At the rev-vdW-DF2 level, monoclinic HfZrS₄ in #12 shows a cell volume of 274.8 Å³ and a number of atoms in the cell of 12.
At the PBE level, cubic perovskite SrNbO₃ shows a cell volume of 66.99 Å³, a number of formula units Z of 1 and a volume per atom of 13.40 Å³.
At the r2SCAN level, Sc4MgIr2 in R-3m shows a cell volume (hexagonal axes, Z = 3) of 414.5 Å³ and a volume per atom of 19.74 Å³.
At the PBEsol level, orthorhombic HfSiCSn in #25 shows a cell volume (Z = 2) of 147.3 Å³.
At the r²SCAN+U+rVV10 level, monoclinic Tl₂FeSbF₆ in #11 shows a cell volume of 346.2 Å³ and a number of atoms in the cell of 20.
According to r2SCAN, Y2GeSiO7 in Cm has a cell volume (22 atoms) of 298.4 Å³ and a volume per atom of 13.56 Å³.
At the HSE06 level, orthorhombic SrAg₂Hg₆ in #71 shows a cell volume of 464.0 Å³, a number of atoms in the cell of 18 and a volume per atom of 25.78 Å³.
At the r2SCAN level, tetragonal GaO in #139 shows a cell volume of 109.1 Å³ and a number of atoms in the cell of 8.
According to r2SCAN, trigonal Nb₂N in #164 has a cell volume (3 atoms) of 41.07 Å³.
According to PET-OMat-S (machine-learned potential), ψ-Au₃In₂ has a cell volume of 110.0 Å³, a number of formula units Z of 1 and a volume per atom of 21.99 Å³.
According to HSE06, tetragonal CsPb₂Ta₃O₁₀ in #123 has a cell volume (Z = 1) of 243.0 Å³.
At the HSE06+D3 level, trigonal W₄Mo₅Se₆S₃₆ in #143 shows a cell volume of 1164 Å³ and a number of formula units Z of 1.
According to r²SCAN+rVV10, monoclinic NbS₂ICl in #8 has a cell volume (Z = 4) of 514.4 Å³ and a volume per atom of 25.72 Å³.
According to HSE06, monoclinic Ba₂Ti₃Nb₄O₁₈ in #14 has a cell volume (54 atoms) of 685.8 Å³.
According to r²SCAN+U, orthorhombic Cr₃O₄ in #71 has a cell volume of 145.0 Å³ and a number of atoms in the cell of 14.
At the SevenNet-l3i5 (machine-learned potential) level, rhombohedral Y₃SeS₂F₃ in #155 shows a cell volume (hexagonal axes, Z = 3) of 471.5 Å³.
According to r2SCAN, tetragonal NbVBr₆ in #139 has a cell volume (Z = 2) of 558.6 Å³.
At the LDA level, tetragonal SrYSn₄ in #119 shows a cell volume (12 atoms) of 342.1 Å³.
At the EAM (force field) level, orthorhombic FePtAuNi in #47 (remark: not the ground state) shows a cell volume of 53.42 Å³ and a number of formula units Z of 1.
According to r2SCAN, rhombohedral ZrNiBe₂ in #166 has a cell volume (hexagonal axes) of 436.7 Å³ and a number of formula units Z of 9.
According to r²SCAN+rVV10, Cs2CaCdI6 in P-3m1 has a cell volume of 428.9 Å³ and a number of formula units Z of 1.
At the r²SCAN+rVV10 level, Ni6AgBi in P4/mmm shows a cell volume of 101.7 Å³ and a number of formula units Z of 1.
According to rev-vdW-DF2, As4Se5 in P21/m has a cell volume of 488.2 Å³ and a number of formula units Z of 2.
At the r2SCAN level, monoclinic Cu₃In₂GaSe₆ in #5 shows a cell volume of 1134 Å³ and a number of atoms in the cell of 48.
At the LDA level, B2AsP in P-4m2 shows a cell volume (4 atoms) of 48.93 Å³.
According to PBEsol, rhombohedral Y₄Ag₂InGa in #166 has a cell volume (hexagonal axes, 24 atoms) of 565.7 Å³.
According to PW91, CaAl2Si2-type BaCd₂As₂ has a cell volume of 141.0 Å³ and a number of atoms in the cell of 5.
At the HSE06 level, Sc3BO6 in Cmc21 shows a cell volume of 402.8 Å³ and a number of formula units Z of 4.
At the MACE-MPA-0 (machine-learned potential) level, orthorhombic LaYO₃ in #31 shows a cell volume (20 atoms) of 292.8 Å³ and a volume per atom of 14.64 Å³.
At the r2SCAN level, orthorhombic Ga₃AlN₂As₂ in #42 shows a cell volume (32 atoms) of 519.7 Å³ and a volume per atom of 16.24 Å³.
According to CHGNet 0.3.0 (machine-learned potential), orthorhombic ZnFeNiO₄ in #74 has a cell volume of 299.4 Å³ and a number of formula units Z of 4.
At the PBE level, orthorhombic Ga₂Al₂Sb₃As in #42 shows a cell volume of 906.7 Å³ and a number of formula units Z of 4.